| compound | space group | system | functional | remark | result |
|---|---|---|---|---|---|
| Sr3Mg3Mn2Pt4O18 | C2/m | temperature: 300 | r2SCAN meta-GGA | without scattering by spins | maximum directional lattice thermal conductivity at room temperature from the Boltzmann transport equation with r2SCAN 12.22 W/mK; isotopically pure average lattice thermal conductivity at room temperature (r2SCAN, BTE) 9.06 W/mK; lattice thermal conductivity along the a axis at room temperature from the Boltzmann transport equation with r2SCAN 12.22 W/mK; b-axis κ$_l$ at room temperature obtained by solving the BTE with the r²SCAN functional 11.93 W/mK; phonon thermal conductivity along the c axis at room temperature from r2SCAN Boltzmann transport calculations 2.59 W/mK |
| magnesium palladium fluoride MgPdF$_6$ | No. 148 | - | r2SCAN meta-GGA | - | maximum directional lattice thermal conductivity at room temperature from the Boltzmann transport equation with r2SCAN 12.97 W/mK |